[PET-OMat-S (machine-learned potential)] MgS (P63mc): cell volume V (Z = 6) = 277.2 Å³, volume per atom = 23.10 Å³
[DFT (PBE)] tetragonal palladium(IV) oxide (P4₂/mnm): cell volume V = 67.49 Å³, number of formula units Z = 2
[DFT (PBEsol)] anhydrous phase B (Mg₁₄Si₅O₂₄): cell volume V = 843.4 Å³, number of atoms in the cell = 86
[PET-OMAD-S (machine-learned potential)] hexagonal CaAgIn₁₀ (P6/mmm): cell volume V (Z = 1) = 330.4 Å³
[PET-OMat-S (machine-learned potential)] monoclinic In₃GaTa₄O₁₆ (C2): cell volume V (48 atoms) = 582.7 Å³, volume per atom = 12.14 Å³
[DFT-LDA] rhombohedral ZrSiC₂ (R3m): cell volume V (hexagonal axes) = 154.0 Å³, number of formula units Z = 3
[DFT (PBEsol)] rhombohedral Ba₂HgAl₂O₆ (R3̄m): cell volume V (hexagonal axes) = 543.3 Å³, number of atoms in the cell = 33
[DFT (PBE)] zinc-blende NbN (F-43m): cell volume V = 108.1 Å³, number of formula units Z = 4, volume per atom = 13.52 Å³
[DFT (PBEsol)] orthorhombic Na₂PtAs₂ (Cmcm) (remark: doubtful: it relaxed to a cell whose proportions differ from the given one's by over 8%): cell volume V = 427.5 Å³, number of formula units Z = 4
[r2SCAN meta-GGA] orthorhombic Fe₆Ga₃Al₂V (Immm) (remark: doubtful: it relaxed to a cell whose proportions differ from the given one's by over 8%): cell volume V = 303.9 Å³, number of formula units Z = 2
[DFT (PBEsol)] tetragonal Ge₂Si (I4̄m2): cell volume V = 261.1 Å³, number of formula units Z = 4, volume per atom = 21.76 Å³
[r2SCAN meta-GGA] triclinic Na₂CuAuBr₆ (P1): cell volume V (10 atoms) = 284.4 Å³
[r2SCAN meta-GGA] La2Al3Si2 (C2/m): cell volume V (14 atoms) = 303.1 Å³
[r2SCAN meta-GGA] triclinic KAg₂₃S₈F₈ (P1): cell volume V = 728.8 Å³, number of formula units Z = 1, volume per atom = 18.22 Å³
[PBE+D3(BJ)] tetragonal Hf₂CO₂ (I4/mmm): cell volume V (10 atoms) = 153.3 Å³
[HSE06 hybrid DFT] tetragonal Ac₂HfN₂S₂ (I4/mmm): cell volume V = 279.0 Å³, number of formula units Z = 2
[DFT-LDA] hexagonal NiAg (P6̄m2): cell volume V = 26.31 Å³, number of formula units Z = 1, volume per atom = 13.15 Å³
[MACE-MPA-0 (machine-learned potential)] rhombohedral Ba₂PI (R3̄m): cell volume V (hexagonal axes) = 490.6 Å³, number of atoms in the cell = 12
[r2SCAN meta-GGA] Hf2TaNb3W2Si4 (Pm): cell volume V = 194.7 Å³, number of formula units Z = 1
[PET-OMAD-S (machine-learned potential)] Ruddlesden-Popper dibarium stannate: cell volume V = 227.9 Å³, number of formula units Z = 2
[r²SCAN+rVV10] hexagonal Ba₃SnO (P6₃/mmc): cell volume V = 322.3 Å³, number of atoms in the cell = 10, volume per atom = 32.23 Å³
[PBEsol+D3] coloradoite (mercury(II) telluride): cell volume V = 267.1 Å³, number of atoms in the cell = 8
[r2SCAN meta-GGA] tetragonal Y₂Ru₅ZnB₂ (P4/mbm): cell volume V (Z = 2) = 280.2 Å³, volume per atom = 14.01 Å³
[r2SCAN meta-GGA] monoclinic ZrMo₂O₅ (C2): cell volume V = 1934 Å³, number of formula units Z = 20